Formula; Symmetry; Method; Result
CsCuRhF₆; Imma, #74; HSE06; magnitude of the largest Cu magnetic moment within atomic spheres 0.83 μ_B
TlCuInF6; Imma; HSE06; magnitude of the largest Cu magnetic moment within atomic spheres 0.83 μ_B
C₈H₂₃Cl₂N₃V; Cc, #9; HSE06; "magnitude of the largest V magnetic moment within atomic spheres 0.79 μ_B; magnitude of the largest N magnetic moment within atomic spheres 0.14 μ_B"
CaV₄O₄(PO₄)₄; P-1, #2; HSE06; magnitude of the largest V magnetic moment within atomic spheres 0.73 μ_B
Ag₂MnAuCl₆; P1, #1; HSE06; "magnitude of the largest Mn magnetic moment within atomic spheres 4.30 μ_B; magnitude of the largest Ag magnetic moment within atomic spheres 0.21 μ_B"
Sr₆CrN₅; P6₃/mcm, #193; HSE06; magnitude of the largest Cr magnetic moment within atomic spheres 0.91 μ_B
manganese(III) arsenate; Pnma, #62; HSE06; magnitude of the largest Mn magnetic moment within atomic spheres 3.29 μ_B
K₂Mn₃O₇; P-1, #2; HSE06; magnitude of the largest Mn magnetic moment within atomic spheres 2.60 μ_B